## TiO [No. 216]
PBEsol+DMFT results
electronic specific-heat coefficient γ: 10.222 mJ/(mol K²)

## VReSe3Te [No. 6], -1% biaxial strain in the (001) plane
PBEsol+DMFT results
electronic specific-heat coefficient γ: 4.476 mJ/(mol K²)

## Co4InNi [No. 187]
PBEsol+DMFT results
electronic specific-heat coefficient γ: 136.80 mJ/(mol K²)

## Ti4TaCrB4 [No. 156]
PBEsol+DMFT results
electronic specific-heat coefficient γ: 41.26 mJ/(mol K²)